formula	symmetry	case	functional	calculated band gap [eV]	experiment
Bi₂GeTe₄	R3̄m, No. 166	-	HSE06 with spin-orbit coupling	0.00	band gap = 0.2 eV (0 K)
HgIn2S4	Fd-3m	-	HSE06	1.50	band gap = 2.0 eV (spinel, 300 K, direct, optical)
K₃Bi₅O₁₂	Pm, No. 6	-	r2SCAN	0.00	-
zinc-blende BP	F-43m	-0.75% biaxial strain in the (110) plane	r2SCAN	1.33	unstrained BP (F-43m): band gap = 2.0 eV (298 K)
Li₆SiS₄I₂	P2₁, No. 4	-	HSE06	4.88	-
LaCuOS	P4/nmm, No. 129	-	DD-r2SCANH with spin-orbit coupling	3.08	band gap = 3.14 eV (tetragonal, direct)
YBr₃(ClO₂)₂	C2/m, No. 12	-	r2SCAN+rVV10	1.63	-
Sc2CBr2	P-3m1	-	r2SCAN+rVV10	0.97	-
SbI3Br2Cl6	P-1	-	HSE06	2.16	-
GeSi₃ (100) surface	Pmn2₁, No. 31	7.8 Å film, hydrogen-capped	PBE	1.23	-
K₂AgAs	Cmcm, No. 63	-	HSEsol	1.73	-
SrHF	P4/nmm, No. 129	-	HSE06	4.03	-